Calculated properties

Crystal & Space group & Case & Method & Volume per atom [Å³/atom] \\
\hline
Ca1 Mg30 O32 V1 & No. 123 & - & r2SCAN+U & 9.5 \\
Hf1 In4 W1 & No. 216 & - & DFT (LDA) & 19.9 \\
Mo1 V4 & No. 166 & - & DFT-r2SCAN & 13.7 \\
marcasite-type ruthenium dinitride & - & +4.5% uniaxial deformation along [001] & DFT-HSE06 & 9.1 \\
Fe1 Fr4 Ga3 S8 & No. 1 & - & r2SCAN+rVV10 & 31.2 \\
LuWO4Cl & C2/m & - & DFT-r2SCAN & 16.8 \\
Hf1 In2 Ir2 Pd1 Ti2 Zn1 & No. 38 & - & DFT-r2SCAN & 17.0 \\
Hf3 N8 Sc5 & No. 166 & - & DFT-r2SCAN & 11.4 \\
Hg2GaBr & P21/m & - & r2SCAN+rVV10 & 26.3 \\
Au1 Pt3 Zn6 & No. 11 & - & DFT-r2SCAN & 14.5 \\
Al7 P6 Sb1 & No. 8 & - & GFN1-xTB (tight binding) & 21.8 \\
ZrPdSi & Pnma & - & DFT-r2SCAN & 16.4 \\